Within r2SCAN, Sr<sub>6</sub>YGa(BO<sub>3</sub>)<sub>6</sub> (R-3) is found to have an electron Frohlich coupling of 2.78, an electron polaron binding of 162 meV, an electron polaron mass of 0.95 m_e, a hole Frohlich coupling of 14.6 and a mean longitudinal polar phonon of 56 meV.